diamond cubic silicon (space group Fd-3m, cubic), V_Si-C_Si complex by r2SCAN => binding energy (positive if they attract) (C_Si(0) + v_Si(+1) → C_Si–v_Si(+1)) 0.46 eV, binding energy (positive if they attract) (C_Si(0) + v_Si(0) → C_Si–v_Si(0)) 0.45 eV, binding energy (positive if they attract) (C_Si(0) + v_Si(-1) → C_Si–v_Si(-1)) 0.51 eV
CsSrPuCl6 (space group P-31c, trigonal) by r2SCAN+rVV10 => sizes of spin moments (with spin-orbit coupling, Pu) 4.55 μB, net spin moment (with spin-orbit coupling) 4.86 μB per formula unit
MgPd3Cu2 (space group P-3m1, trigonal) by PBEsol => density of states within about 0.4 eV of the Fermi level 0.257 states/eV per atom
t-lanthanum niobate by r2SCAN => static permittivity 16.8; vs measured: LaNbO4 (C2/c): static permittivity 19.3 (microwave dielectric ceramic)
Li2Ta3N5 (space group C2/m, monoclinic) by PBEsol => shear modulus 173 GPa, Young's modulus 421 GPa
CaPtGe2 (space group Immm, orthorhombic) by r2SCAN => density 8.02 g/cm³, energy above competing phases -22 meV/atom, cohesive energy 4.67 eV/atom, states at Fermi level 0.29 per eV per atom
Ta2Cu2C (space group R-3m) by SevenNet-l3i5 (machine-learned potential) => shear modulus (Hill average) 54.55 GPa, Young's modulus (Hill average) 149.0 GPa, elastic constant C11 260.2 GPa, elastic constant C12 141.2 GPa, elastic constant C13 152.3 GPa, elastic constant C33 256.3 GPa
ZnHgV2O7 (space group C2, monoclinic) by r2SCAN => volume 13.3 Å³/atom
(NH4)2OsBr6 (space group I4/mmm, tetragonal) by r2SCAN+rVV10 shifted to the HSE06 gap => theoretical onset above band gap 1.20 eV, onset of direct absorption at 10 per μm 2.56 eV, direct absorption at 589 nm 0.76 per μm, efficiency of an ideal solar cell 0.5 μm thick by direct absorption 9.0 %
Tl3AtF2 (space group P2_1/m, monoclinic) by r2SCAN+rVV10 => hole mass (at 11° from the normal to the ab plane) 0.31 m_e, hole mass (at 11° from a) 0.97 m_e, hole mass (along b) 1.2 m_e
Zr2FeSb (space group P21/m) by r2SCAN => resistivity times mean free path along worst axis 45.9 ×10⁻¹⁶ Ω m²
A15 Zr3Au (space group Pm-3n), (211) surface, ending in Zr over ZrAu by r2SCAN => outer atoms move out from slab middle (Zr) -0.24 Å
BeCdSi2P4 (space group I-4, tetragonal), free holes by HSE06+SOC => highest power factor over relaxation time (with a coefficient of at least 100 microvolt per K, 300 K) 14 ×10¹⁰ W/(m K² s)
MnCoRhGa (space group F-43m, cubic) by r2SCAN => shear modulus 82.8 GPa, Young's modulus 214 GPa, Poisson ratio 0.29, density 9.14 g/cm³, hydrostatic bulk modulus 169 GPa, universal anisotropy index 1.3
a-HfO2-Al2O3 (molar ratio 96.4:3.6) by r2SCAN+rVV10 (remark: a learned potential made the glass) => electronic dielectric constant 4.32, static dielectric constant 20.3
AlSiSe3 (space group P-31m, trigonal), As_Se by r2SCAN+rVV10 with HSE06 band edges => unpaired electrons (charge +1) 0.00, unpaired electrons (charge 0) 1, unpaired electrons (charge -1) 0.00